SnV₃ in Pm3̄n by r²SCAN => size of the spin moment per vanadium atom with spin-orbit interaction included 1.51 μB
C₁₄H₁₁F₆N₂OP in P1̄ by HSE06 => computed minimum direct band gap 2.91 eV, computed band gap with SOC 2.85 eV
SnFe₂CsCl₈ in C2/m by r²SCAN+U+rVV10 => PDOS(EF) of iron 3d orbitals per eV per atom of Fe 3.13, PDOS(EF) of tin 5s orbitals per eV per atom of Sn 0.039, PDOS(EF) of tin 5p orbitals per eV per atom of Sn 0.083, PDOS(EF) of chlorine 3p orbitals per eV per atom of Cl 0.19
La3SnSi in Cmmm, (131) surface by r²SCAN => surface formation energy 0.8 J/m^2
ordered Ba₀.₃₇₅Sr₀.₁₂₅Ca₀.₅ in Pmn2₁ by r²SCAN => g(EF) 0.40 per eV per atom
Ru₂O₃F₃ in R3̄ by r²SCAN => formation energy relative to the convex hull 23 meV per atom, E_coh per atom 4.46 eV atom⁻¹, ρ 5.10 g/cm^3
Al₃CoZr₂ in P6₃/mmc by r²SCAN => real part of the dielectric function at 633 nm 5.4, Im(ε) at 633 nm 22
MgMn₂P₂O₈ in C2/c by r²SCAN+U => electron density-of-states effective mass 0.51 m₀, Nc at 300 K 9.2e+18 cm⁻³, energy distance to the next-lowest conduction band with the same spin orientation 0.39 eV, hole mass 7.8 m₀, density of states effective mass of holes 7.8 m₀, effective DOS Nv (T = 300 K) 5.4e+20 cm⁻³
amorphous Hf58Zr42 oxide by r²SCAN with HSE06's shift (remark: a learned potential made the glass) => computed Tauc optical gap 5.173 eV, refractive index at a wavelength of 633 nm 2.151
Pd₂Rh₇Ni in C2, -0.8% biaxial strain in the (001) plane by PET-OMat-S (machine-learned potential) => average volume per atom 14 Å^3/atom
C₆H₁₂O₄S in P2₁ by r²SCAN+rVV10 shifted to the HSE06 gap => n(589 nm) at 32° from the a axis 1.68, principal index of refraction at λ = 589 nm with vibration direction 28° from c 1.70, refractive index at 589 nm for light polarized along b 1.71
Ti₃Ba₄O₁₀ in Fmm2 by r²SCAN shifted to the HSE06 gap => long-wavelength refractive index 2.16, optical permittivity ε_opt 4.67, RI at 589 nm 2.23, zero-frequency electronic birefringence Δn(0) 0.066, optical anisotropy Δn (589 nm) 0.079, Vd 23
AlRu₄Si₃ in P4/mmm, (103) surface plane by r²SCAN => work function Φ 4.8 eV
VS₂ in R3m, -1.2% uniaxial strain along [1-100] by r²SCAN+D3(BJ) => average volume per atom 17 Å^3/atom
amorphous Ti₀.₈₆Ta₀.₁₄O₂.₀₇ by r²SCAN+rVV10 (remark: a learned potential made the glass) => average Born dynamical charge of oxygen -2.66 e, average Born dynamical charge of tantalum 6.81 e, average Born dynamical charge of titanium 5.31 e
C12H13NO6 in P-1 by r²SCAN+rVV10 => formation energy relative to the convex hull 159 meV per atom, E_coh per atom 4.99 eV atom⁻¹, ρ 1.57 g/cm^3
amorphous Zr₀.₉₁Ta₀.₀₉O₂.₀₄₅ by r²SCAN with HSE06's shift (remark: a learned potential made the glass) => computed Tauc optical gap 5.001 eV, refractive index at a wavelength of 633 nm 2.216
PdNiAs in Pnma by r²SCAN => PDOS(EF) of nickel 3d orbitals per eV per atom of Ni 0.67, PDOS(EF) of palladium 4d orbitals per eV per atom of Pd 0.36, PDOS(EF) of arsenic 4s orbitals per eV per atom of As 0.070, PDOS(EF) of arsenic 4p orbitals per eV per atom of As 0.45
Mg₂Sr₃ in P4/mmm, (110) surface plane, 11.8 Å film by MS-PBEl (remark: doubtful: it includes the strain energy of another functional's geometry) => surface formation energy 0.4 J/m^2
Bi₂CaO₆ in P4₂/mnm, hole-type charge carriers by HSE06+SOC => Seebeck coefficient at 600 K and a carrier concentration of 1e+18 cm⁻³ 691 uV/K, Seebeck coefficient at 600 K and a carrier concentration of 1e+19 cm⁻³ 493 uV/K, Seebeck coefficient at 600 K and a carrier concentration of 1e+20 cm⁻³ 298 uV/K, Seebeck coefficient at 600 K and a carrier concentration of 1e+21 cm⁻³ 124 uV/K
Mn₃Ni₂O₈ in C2/m, at 600 K by r²SCAN+U => median phonon mean free path for heat conduction 42 nm, median speed of heat-carrying phonons 4.0 km s⁻¹, median lifetime of heat-carrying phonons 9.4 ps
LuWO4 in P2/c, +2.4% biaxial strain in the (010) plane, other dimensions held by MACE-MPA-0 (machine-learned potential) => E(ε) − E(0) 12.39 meV per atom, average in-plane stress (tensile positive) 6.122 GPa
skutterudite IrAs₃ (100)/cubic Si (100) heterojunction by r²SCAN+rVV10 with HSE06 band edges => valence band offset ΔEv (positive if lower in Si) 0.88 eV, conduction band offset ΔEc (positive if lower in Si) 0.49 eV
CoIrFe₄Ge₂ in P4̄m2 by HISS => net magnetic moment μ 1.5 Bohr magnetons per atom
SnInIrCa in Cmc2₁ by r²SCAN => reflectance at 450 nm 43 %, reflectance at 550 nm 44 %, reflectance at 633 nm 50 %, reflectance at 650 nm 53 %
NH₄Br phase IV by r²SCAN+rVV10 => energy separation between the two highest valence bands 0.00 eV
Sr2ThAg2S5 in C2/m by SG4 => minimum optical phonon frequency ω_min at the Γ point (imaginary modes negative) 49.61 cm⁻¹
Au8Si in I4/mmm by r²SCAN => resistivity × MFP, worst axis 12.6 ×10⁻¹⁶ Ω m²
SnPtTe in Pca2₁ by HSE06+SOC => Seebeck coefficient Sa of the undoped material at 300 K 34 uV/K, Seebeck coefficient Sa of the undoped material at 600 K 17 uV/K, Seebeck coefficient Sa of the undoped material at 900 K 9 uV/K, intrinsic Seebeck coefficient along the b axis at 300 K 353 uV/K, intrinsic Seebeck coefficient along the b axis at 600 K 256 uV/K, intrinsic Seebeck coefficient along the b axis at 900 K 173 uV/K
Sc2HfZnN in P4/mmm by r²SCAN => unscreened free-carrier plasma energy ħω_p 3.25 eV, minimum unscreened plasma energy over polarizations 2.92 eV, lowest plasmon energy 0.80 eV, width of the transparent window on the high-energy side of the plasmon 0.00 eV, solar absorptance at zero transmittance 52 %, daylight transmission at 10 nm thickness 20 %
Pu₄KCl₁₂ in Im3̄ by r²SCAN+rVV10 => density of states at the Fermi level with spin-orbit coupling 0.57 per eV per atom
Zn₄Pt₃Ir in P4/mmm by r²SCAN => Ir 5d orbital occupancy per atom 8.4, centre of gravity of the occupied Ir 5d states with respect to the Fermi energy -2.33 eV, Pt 5d orbital occupancy per atom 9.3, centre of gravity of the occupied Pt 5d states with respect to the Fermi energy -3.29 eV, Zn 3d orbital occupancy per atom 10, centre of gravity of the occupied Zn 3d states with respect to the Fermi energy -7.24 eV